First-principles data

Sc3AlN4 [Pm-3m]
functional: PET-OMAD-S (machine-learned potential)
volume of the unit cell: 84.43 Å³
number of formula units Z: 1

CdAlSbSe [R3m]
functional: r2SCAN+D3(BJ)
volume of the unit cell (hexagonal axes, Z = 3): 341.4 Å³
volume per atom: 28.45 Å³

IrRh2Co2Cu3 [Fmmm]
functional: GGA-PBEsol
volume of the unit cell: 390.1 Å³
number of atoms in the cell: 32

HfTaMg2 [P4/mmm]
functional: r2SCAN meta-GGA
volume of the unit cell: 80.11 Å³
number of atoms in the cell: 4

LaIn2Ga4 [Cmm2]
functional: GGA-PBEsol
volume of the unit cell: 613.9 Å³
number of atoms in the cell: 28

LiAgIn2Se4 [I-4]
functional: MACE-MPA-0+D3(BJ) (machine-learned potential)
volume of the unit cell (16 atoms): 424.8 Å³

Cr2B [I4/mcm]
functional: MACE-MPA-0 (machine-learned potential)
volume of the unit cell (Z = 4): 112.9 Å³

Hf4Si2GeZn [P-6m2]
functional: mBEEF
volume of the unit cell: 153.9 Å³
number of formula units Z: 1

LaBiGeN2O2 [P3m1]
functional: r2SCAN meta-GGA
volume of the unit cell: 125.3 Å³
number of formula units Z: 1

TiNbNi2Zn2 [P-3m1]
functional: GAM
volume of the unit cell (6 atoms): 83.79 Å³

XeBr2 (xenon dibromide) [I4/mmm]
functional: SevenNet-0+D3(BJ) (machine-learned potential)
remark: doubtful: it relaxed to a cell whose proportions differ from the given one's by over 8%
volume of the unit cell (Z = 2): 241.4 Å³

NbWMo2 [Fm-3m]
functional: GGA-PBE
volume of the unit cell: 261.2 Å³
number of atoms in the cell: 16
volume per atom: 16.33 Å³

SrAc2H8 [Immm]
functional: r2SCAN meta-GGA
volume of the unit cell (22 atoms): 297.7 Å³

Zn4Te3Se [R-3m]
functional: HSE06+D3
volume of the unit cell (hexagonal axes): 1302 Å³
number of formula units Z: 6
volume per atom: 27.11 Å³

β-HgS [F-43m]
functional: r2SCAN meta-GGA
volume of the unit cell: 209.3 Å³
number of formula units Z: 4

Fr2KTl3Cl6 [Amm2]
functional: r2SCAN+rVV10
volume of the unit cell: 863.9 Å³
number of formula units Z: 2